{"compound": "CaV2O6", "space_group": "C2/m", "system": "-3% biaxial strain in the (001) plane", "method": "HSE06+BSE", "binding energy of the lowest zero-momentum exciton [eV]": 1.778, "lowest bright exciton energy [eV]": 2.793, "n(589 nm) with excitonic effects": 2.150}
{"compound": "alpha-Ge", "system": "complex formed by substitutional Al and O in an interstitial position (Al_Ge–Oᵢ)", "method": "HSE06 hybrid DFT", "spin magnetic moment in the -1 charge state [μ_B]": 0}
{"compound": "YZn₆Ga₂", "space_group": "P4/mmm, tetragonal", "system": "Ca atom occupying an Y lattice site (Ca_Y), sublattice concentration 1/4", "method": "PET-OMAD-S (machine-learned potential)", "ΔE_sub [eV]": 0.5}
{"compound": "VNi2Te6", "space_group": "C2/m", "method": "rVV10", "remark": "without LO-TO splitting", "highest Γ-point phonon frequency [cm^-1]": 218}
{"compound": "SnGeS2", "space_group": "Pmc21", "system": "electrons", "method": "HSE06 + spin-orbit coupling", "maximum S²σ/τ at room temperature [×10¹⁰ W/(m K² s)]": 8.6, "maximum S²σ/τ at 600 K [×10¹⁰ W/(m K² s)]": 29, "maximum S²σ/τ at 900 K [×10¹⁰ W/(m K² s)]": 58}
{"compound": "KSr₂O₆I", "space_group": "R3̄, rhombohedral", "method": "DFT (PBEsol)", "low-frequency dielectric constant": 10}
{"compound": "ScVO₂(SeO₃)₂", "space_group": "P2₁/c, monoclinic", "system": "vanadium on the Sc site, growth conditions giving the lowest defect formation energy", "method": "r²SCAN with HSE06 band edges", "formation energy at the VBM for charge state +2 [eV]": -1.72, "formation energy at the VBM for charge state +1 [eV]": -0.78, "formation energy at the VBM for charge state 0 [eV]": 1.05, "formation energy at the VBM for charge state -1 [eV]": 4.13}
{"compound": "NiAl₅", "space_group": "P4/mmm, tetragonal", "method": "r2SCAN meta-GGA", "principal component of the electric field gradient at the nickel site [×10²¹ V/m²]": 0.48, "asymmetry parameter η of the Ni EFG tensor": 0.00, "Ni NQCC (absolute value) [MHz]": 1.88, "frequency of the uppermost Ni NQR line [MHz]": 0.942}
{"compound": "RbPb₂PuBr₈", "space_group": "P2/m, monoclinic", "method": "r²SCAN+U", "magnitude of the Pu spin magnetic moment with spin-orbit coupling [μ_B]": 4.65, "total ms (with SOC) [μB per formula unit]": 4.86}
{"compound": "γ'-MoC", "space_group": "P63/mmc", "system": "at 12 GPa", "method": "DFT-LDA", "average DOS within approximately ±0.2 eV of the Fermi level [states/eV per atom]": 0.346}
{"compound": "Ir₄As₄TeSe₃", "space_group": "R3, rhombohedral", "method": "PET-OMAD-S (machine-learned potential)", "lowest zone-center optical phonon frequency (negative if imaginary) [cm^-1]": 103.9}
{"compound": "Cs₃Tb₂DyS₆", "space_group": "C2/m, monoclinic", "system": "H in an interstitial position (Hᵢ), growth conditions giving the lowest defect formation energy", "method": "r²SCAN+rVV10 with HSE06 band edges", "formation energy at the VBM for charge state +1 [eV]": -0.01, "formation energy at the VBM for charge state -1 [eV]": 4.01}
{"compound": "Sb₄Se₃S₃", "space_group": "P2₁/m, monoclinic", "system": "hole transport", "method": "r²SCAN + spin-orbit coupling", "remark": "The undoped crystal's own electrons and holes change the coefficient by 10 μV/K or more up to 10¹⁸ per cm³ at 900 K, and the second set's often at heavier doping and lower temperature too. Those values hang on the gap, and on giving electrons and holes the same relaxation time. r2SCAN usually makes a gap too narrow. HSE06 gives these bands a gap of 1.47 eV", "Seebeck coefficient S at T = 600 K and doping concentration 1e+18 cm⁻³ [μV/K]": 663, "Seebeck coefficient S at T = 600 K and doping concentration 1e+19 cm⁻³ [μV/K]": 465, "Seebeck coefficient S at T = 600 K and doping concentration 1e+20 cm⁻³ [μV/K]": 272, "Seebeck coefficient S at T = 600 K and doping concentration 1e+21 cm⁻³ [μV/K]": 115}
{"compound": "Cu₂ZrTeSeS", "space_group": "C2/m, monoclinic", "method": "r2SCAN meta-GGA", "theoretical smallest direct band-gap energy Eg,dir [eV]": 0.44, "theoretical E_gap with SO coupling [eV]": 0.14}
{"compound": "TiNbWCu", "space_group": "Pmmm, orthorhombic", "method": "r2SCAN meta-GGA", "intrinsic resistivity at 300 K [μΩ cm]": 23}
{"compound": "indium gallium hafnium oxide glass (In₀.₇₈Ga₀.₁₃Hf₀.₀₉O₁.₅₄₅)", "method": "r²SCAN with HSE06's shift", "remark": "a learned potential made the glass", "refractive index at 633 nm": 2.095}
{"compound": "Na2BeGeAs2", "space_group": "P3m1", "system": "neutral Ge interstitial, 54-atom cell, from the pure elements", "method": "AM05", "remark": "doubtful: it includes the strain energy of another functional's geometry", "formation enthalpy [eV]": 2.2}
{"compound": "WMoN", "space_group": "P4/nmm, tetragonal", "method": "r2SCAN meta-GGA", "average DOS within approximately ±0.2 eV of the Fermi level [states/eV per atom]": 0.395}
{"compound": "Rb₂NaLiBr₄", "space_group": "P4mm, tetragonal", "method": "r2SCAN meta-GGA", "volume [Å³ per atom]": 34}
{"compound": "K₃La₃CeSe₈", "space_group": "R3̄m, rhombohedral", "method": "r²SCAN+rVV10", "per-atom electron population of the occupied Ce(4f) states": 1.0, "Ce 4f-band center vs. VBM (occupied states) [eV]": -0.33, "per-atom electron population of the occupied Se(4p) states": 4.8, "Se 4p-band center vs. VBM (occupied states) [eV]": -1.00}
{"compound": "CaCdZnO₃", "space_group": "P2₁/m, monoclinic", "method": "r2SCAN meta-GGA", "remark": "without LO-TO splitting", "highest Γ-point phonon frequency [cm^-1]": 514}
{"compound": "Ba₂RhO₄", "space_group": "I4/mmm, tetragonal", "method": "r2SCAN meta-GGA", "ε′(633 nm)": 3.0, "absorptive part ε2 of the complex permittivity for 633 nm light": 4.1}
{"compound": "Li3CuBr6", "space_group": "R3", "method": "HSE06 hybrid DFT", "ΔHf [eV atom⁻¹]": -1.1}
{"compound": "Pb3Zn3WO6(PO4)2", "space_group": "P321", "method": "r2SCAN meta-GGA", "vibrational free energy F_vib at T = 50 K [meV/atom]": 69, "vibrational free energy F_vib at T = 100 K [meV/atom]": 66, "vibrational free energy F_vib at T = 200 K [meV/atom]": 52, "vibrational free energy F_vib at T = 298 K [meV/atom]": 30, "vibrational free energy F_vib at T = 600 K [meV/atom]": -71, "vibrational free energy F_vib at T = 1000 K [meV/atom]": -259}
{"compound": "gamma-Y2Si2O7", "space_group": "P21/c", "method": "r2SCAN meta-GGA", "minimum Si–O interatomic distance [Å]": 1.62, "minimum Y–O interatomic distance [Å]": 2.25}
{"compound": "Zn₂Mn(AsO₄)₂", "space_group": "P1̄, triclinic", "method": "r²SCAN+U", "C45 [GPa]": -9.9, "C46 [GPa]": 4.3, "C56 [GPa]": 1.3}
{"compound": "VRh", "space_group": "P4/mmm", "system": "Ag substituting for V, 1 in 16", "method": "WC", "average DOS within approximately ±0.4 eV of the Fermi level [states/eV per atom]": 1.103}
{"compound": "Mg₇Sn", "space_group": "I4/mmm, tetragonal", "system": "Al atom occupying a Sn lattice site (Al_Sn), sublattice concentration 1/9", "method": "DFT-LDA", "average DOS within approximately ±0.4 eV of the Fermi level [states/eV per atom]": 0.397}
{"compound": "Cu₃AsSe₃S", "space_group": "Cm, monoclinic", "method": "r2SCAN meta-GGA", "K/μ": 2.51, "longitudinal elastic wave velocity (vl) [km/s]": 4.49, "shear wave velocity [km/s]": 2.29, "mean sound velocity vm [km/s]": 2.57, "Debye temperature [K]": 279, "glass limit of κ_lat [W/(m·K)]": 0.67}
{"compound": "Zr₄CoPdP₂", "space_group": "Pm, monoclinic", "method": "r2SCAN meta-GGA", "C11 [GPa]": 273, "C12 [GPa]": 110, "C13 [GPa]": 92.9, "C22 [GPa]": 237, "C23 [GPa]": 124, "C33 [GPa]": 212}
{"compound": "Au₄Al₃", "space_group": "I4/mmm, tetragonal", "method": "PBEsol + spin-orbit coupling", "resistivity at room temperature with current parallel to a [μΩ cm]": 19, "electrical resistivity along the c axis at room temperature [μΩ cm]": 26}
{"compound": "Sc₃IrIn₂Al₃", "space_group": "P6̄2m, hexagonal", "method": "r2SCAN meta-GGA", "C11 [GPa]": 153, "C12 [GPa]": 51.7, "C13 [GPa]": 64.1, "C33 [GPa]": 175, "C44 [GPa]": 77.1}